Simulation summary

Q: What does TPSS give for orthorhombic WN (space group Pnma)?
A: The cell volume (8 atoms) is 81.16 Å³.

Task: estimate the PET-OMAD-S (machine-learned potential) result for pyrochlore La2Hf2O7 (space group Fd-3m).
Answer: cell volume 1247 Å³ and number of atoms in the cell 88

Task: estimate the SevenNet-0 (machine-learned potential) result for corundum-type In₂O₃.
Answer: cell volume (hexagonal axes) 398.6 Å³ and number of atoms in the cell 30

Q: What does PET-OMat-S (machine-learned potential) give for Hf5Mn3 (space group P4/mmm)?
A: The cell volume is 139.5 Å³, the number of formula units Z is 1 and the volume per atom is 17.44 Å³.

Q: What does PET-OMAD-S (machine-learned potential) give for orthorhombic Cd₂MgSeTe₂ (space group Imm2)?
A: The cell volume (Z = 2) is 379.2 Å³.

Task: estimate the DFT-r2SCAN result for Cr4CoIr3 (space group I4/mmm).
Answer: cell volume (16 atoms) 210.4 Å³

Q: What does PET-OMat-S (machine-learned potential) give for Hf4AlGeC2 (space group P-6m2)?
A: The cell volume is 130.9 Å³, the number of formula units Z is 1 and the volume per atom is 16.36 Å³.

Task: estimate the DFT-r2SCAN result for rhombohedral Cr₃S₄ (space group R3̄).
Answer: cell volume (hexagonal axes, Z = 6) 676.4 Å³ and volume per atom 16.10 Å³

Q: What does DFT-r2SCAN give for hexagonal K₂HfO₃ (space group P6₃/mcm)?
A: The cell volume is 361.4 Å³ and the number of formula units Z is 4.

Q: What does DFT (LDA) give for Sc2GaAl3N6 (space group P3m1)?
A: The cell volume (12 atoms) is 111.1 Å³ and the volume per atom is 9.254 Å³.

Task: estimate the DFT-PBEsol result for orthorhombic Sc₂Co₃RhSn₂ (space group Fmmm).
Answer: cell volume (32 atoms) 478.5 Å³ and volume per atom 14.95 Å³

Q: What does optB88-vdW give for tetragonal Mg₂RuCu (space group P4/mmm)?
A: The cell volume (4 atoms) is 61.90 Å³ and the volume per atom is 15.47 Å³.

Q: What does PET-OMAD-S (machine-learned potential) give for Ca2SSe (space group R-3m)?
A: The cell volume (hexagonal axes) is 284.8 Å³ and the number of atoms in the cell is 12.

Task: estimate the SevenNet-l3i5 (machine-learned potential) result for trigonal Ba₃CaHf₂O₈ (space group P3̄m1).
Answer: cell volume 259.5 Å³ and number of formula units Z 1

Task: estimate the BEEF-vdW result for orthorhombic ScGa₂ (space group Cmcm).
Answer: cell volume (Z = 4) 226.1 Å³

Task: estimate the DFT-r2SCAN result for monoclinic CaMnTiN₃ (space group C2/c).
Answer: cell volume 277.4 Å³ and number of atoms in the cell 24